Simulation summary

We ran DFT (LDA) on HgZn4Se3Te2 [Imm2] and found that its unit cell volume is 502.8 Å³ and its number of formula units Z is 2.